Simulation summary

When the (100) surface of CsSnI3 (P4/mbm) (ending in I over CsSnI) is calculated with r²SCAN+rVV10, the calculated electronic band gap of the surface is 0.48 eV.
We ran r2SCAN on SrMg2InGa (I4mm) and found that its magnitude of C$_{Q}$(Mg) is 2.27 MHz, its highest Mg NQR frequency is 0.672 MHz, its EFG tensor eigenvalue V$_{zz}$ for In is -4.01 ×10²¹ V/m², its (V$_{xx}$ − V$_{yy}$)/V$_{zz}$ at the In site is 0.00, its magnitude of C$_{Q}$(In) is 74.9 MHz and its highest In NQR frequency is 12.5 MHz.
When orthorhombic TaSn (#62) is calculated with r2SCAN, the net magnetization is 0.0 Bohr magnetons per atom.
When V2Mn3Ga3 (Immm) is calculated with r2SCAN, the plasma energy is 2.61 eV, the Fermi velocity v$_{F}$ (rms) is 3.51 ×10⁵ m/s, the ρ·λ is 27.3 ×10⁻¹⁶ Ω m², the plasma frequency along the direction where it is lowest is 1.00 eV, the maximum plasma frequency is 3.27 eV and the resistivity–mean free path product along the best axis is 18.2 ×10⁻¹⁶ Ω m².
When cubic PdAl$_{2}$F$_{6}$ (#225) is calculated with LDA, the frequency of the lowest Γ-point optical mode (negative values denote imaginary frequencies) is -173.6 cm⁻¹.
When monoclinic Cu$_{2}$CoB$_{2}$O$_{6}$ (#14) is calculated with r²SCAN+U, the stiffness matrix element C$_{11}$ is 115 GPa, the stiffness matrix element C$_{12}$ is 79.0 GPa, the stiffness matrix element C$_{13}$ is 93.4 GPa, the stiffness matrix element C$_{22}$ is 291 GPa, the stiffness matrix element C$_{23}$ is 118 GPa and the stiffness matrix element C$_{33}$ is 229 GPa.
When orthorhombic Cs$_{2}$Pt(CN)$_{4}$ (#74) is calculated with HSE06, the calculated E$_{g}$ (direct) is 3.99 eV, the calculated band gap with SOC is 3.75 eV and the calculated SOC-corrected minimum direct gap is 3.75 eV.
We ran RPA@r²SCAN on tetragonal VZn (#129) (remark: doubtful: it includes the strain energy of another functional's geometry) and found that its ΔH$_{f}$ is 0.0 eV atom⁻¹.
We ran r²SCAN with spin–orbit coupling on monoclinic ordered CuTe$_{0.5}$Se$_{1.5}$ (#9) (remark: The undoped crystal's own electrons and holes change the coefficient by 10 μV/K or more up to 10¹⁹ per cm³ at 600 K and up to 10²⁰ at 900 K, and the second set's often at heavier doping and lower temperature too. Those values hang on the gap, and on giving electrons and holes the same relaxation time. r2SCAN usually makes a gap too narrow. HSE06 gives these bands a gap of 0.97 eV) and found that its thermoelectric power of the undoped crystal at 300 K with density-of-states scattering is -594 μV/K, its thermoelectric power of the undoped crystal at 600 K with density-of-states scattering is -307 μV/K and its thermoelectric power of the undoped crystal at 900 K with density-of-states scattering is -185 μV/K.
When a (110) slab of orthorhombic OsSiS (#31) is calculated with r2SCAN, the E$_{surf}$ is 1.4 J/m^2.
We ran r²SCAN+rVV10 on the (001) surface of InGaSb2 (I-42d) (ending in half a plane of Sb over InGa) and found that its E$_{surf}$ is 0.8 J/m^2.
We ran HSE06 on trigonal Hg$_{3}$Zn$_{3}$S$_{4}$Se$_{2}$ (#156) (-0.75% strain applied along the [11$\bar{2}$0] axis) and found that its unit-cell parameter a is 4.064 Å, its c is 20.18 Å, its density is 6.269 g/cc, its avg. NN distance r$_{NN}$ is 2.455 Å, its shortest Zn nearest-neighbour distance is 2.335 Å and its first-shell Zn bond distance (max.) is 2.481 Å.
When orthorhombic ordered In$_{0.5}$Ga$_{0.5}$N (#26) is calculated with r2SCAN, the ΔH$_{f}$ is -0.3 eV atom⁻¹.
We ran r²SCAN with HSE06 band edges on a Mg-site vacancy (V$_\text{Mg}$) in tetragonal MgCuAs (#129) and found that its acceptor ionization energy (0/−) is 0.01 eV, its (0/−) defect level below the bottom of the conduction band is 0.22 eV, its (−/2−) defect level above the top of the valence band is 0.02 eV and its (−/2−) defect level below the bottom of the conduction band is 0.21 eV.
When Ti2MgZnGa2 (P-3m1) (2 + 2 superlattice) is calculated with r2SCAN, the calculated E$_{gap}$ is 0.0 eV.
When CrVO4-type TlPO$_{4}$ is calculated with r2SCAN, the nearest-neighbour bond length d(P–O) is 1.52 Å and the nearest-neighbour bond length d(Tl–O) is 2.14 Å.